orthorhombic Mo4 Ta1 Zr1 (Cmmm) by GGA-PBEsol -> unit cell volume (12 atoms) 198.0 Å³, volume per atom 16.50 Å³
orthorhombic Au2 Pd3 Sr1 (Cmmm) by r²SCAN+SOC -> unit-cell volume 235.0 Å³, number of atoms in the cell 12
orthorhombic Mo1 S8 Ta1 W2 (Pmm2) by GFN1-xTB (tight binding) -> volume of the unit cell (Z = 1) 203.3 Å³
rhombohedral Mg1 P2 Rb4 (R3̄m) by r²SCAN+rVV10 -> unit cell volume (hexagonal axes) 845.9 Å³, number of formula units Z 3
Ti2Ni5Pd (I4/mmm) by EAM (force field) -> volume of the unit cell 209.2 Å³, number of atoms in the cell 16
orthorhombic As1 Cu1 K2 (Cmcm) by r²SCAN+rVV10 -> volume of the conventional unit cell (Z = 4) 432.0 Å³, volume per atom 27.00 Å³
cubic Laves phase HoIr₂ by DFT-LDA -> unit-cell volume (Z = 8) 407.5 Å³, volume per atom 16.98 Å³
tetragonal Rh3 Si1 (P4/mmm) by r²SCAN (remark: doubtful) -> cell volume 53.39 Å³, number of atoms in the cell 4